Crystal; Symmetry; Case; Theory; Remark; Result
Cu2PtBr6; R-3; -; r2SCAN+rVV10; -; "energy above hull 8 meV/atom; cohesive energy 2.96 eV/atom; density 5.98 g/cm³; formation energy with spin-orbit coupling -0.367 eV/atom"
Fm-3m BaTe(100) on Cmcm CsCuO(100); -; -; r2SCAN+rVV10 with HSE06 band edges; -; "valence offset (film less substrate) -0.324 eV; conduction offset (film less substrate) -0.467 eV"
crystalline AgTi on amorphous HfO2 with 2 O/nm² between them; -; -; r2SCAN with HSE06 band edges; "a learned potential made the glass; doubtful"; hole barrier 4.179 eV
monoclinic TiO(20-1) covered by monoclinic Ni3Sn4(001); -; -; r2SCAN+rVV10; -; "work of separation 2.51 J/m²; shortest distance across 1.99 Å; contact potential 1.58 eV"
antifluorite Na2Te(110) covered by CrB-type NiB(010); -; -; r2SCAN+rVV10; -; "shortest distance across 2.73 Å; interface dipole 2.14 eV"
Ag5Au5Sn2; C2/m; -; r2SCAN; -; "interband ε2 (0.5 eV) 129; interband ε2 (0.75 eV) 67; interband ε2 (1 eV) 41; interband ε2 (1.25 eV) 29; interband ε2 (1.5 eV) 21; interband ε2 (2 eV) 13"
Li7TaO6; R3; Mg replacing Li, on the 3a site, fractional coordinates 0, 0, 0; HSE06; further charges may be stable; "transition level above valence band (+1/0) 5.37 eV; transition level below conduction band (+1/0) 0.73 eV"
ScZr2Co; Pnma; -; r2SCAN; -; "states at the Fermi level per eV per atom of its element (Sc 3d) 0.69; states at the Fermi level per eV per atom of its element (Zr 4d) 0.89; states at the Fermi level per eV per atom of its element (Co 3d) 0.48"
Os3CuAl6; P4/mmm; compare: mixture; RPBE; -; "volume in RPBE 14.15 Å³ per atom; formation energy in RPBE -0.458 eV per atom"
reppiaite (Mn5V2O8(OH)4); -; -; r2SCAN+U; -; "mean Bader basin volume (Mn) 9.8 Å³; mean Bader basin volume (V) 7.6 Å³; mean Bader basin volume (O) 14.3 Å³; mean Bader basin volume (H) 2.0 Å³"
La2Pd3ZnSb4; P-4m2; -; SOGGA; -; volume 22.2 Å³/atom
HfVW; Imma; -; r2SCAN; -; "field gradient Vzz (Hf) -2.63 ×10²¹ V/m²; field gradient's asymmetry (Hf) 0.77; quadrupole coupling size (Hf) 214 MHz; highest NQR line (Hf) 43.0 MHz; field gradient Vzz (V) -1.71 ×10²¹ V/m²; field gradient's asymmetry (V) 0.15"
SnWMoS6; Cm; uniaxial strain ε = -1% along [010]; r2SCAN+D3(BJ); -; volume 19.5 Å³/atom
K2LiMnCl6; P-3m1; -; r2SCAN+U+rVV10; -; "plasma frequency 1.00 eV; rms Fermi velocity 2.00 ×10⁵ m/s; resistivity times mean free path 99.9 ×10⁻¹⁶ Ω m²; lowest plasma frequency 0.11 eV; highest plasma frequency 1.23 eV; resistivity times mean free path along best axis 66.9 ×10⁻¹⁶ Ω m²"
UPd2Al3; P6/mmm; -; r2SCAN; -; volume 17.7 Å³/atom
Ca6Co3RhO12; P-1; -; r2SCAN+U; -; "elastic constant (C11) 209 GPa; elastic constant (C12) 97.7 GPa; elastic constant (C13) 103 GPa; elastic constant (C22) 216 GPa; elastic constant (C23) 87.1 GPa; elastic constant (C33) 201 GPa"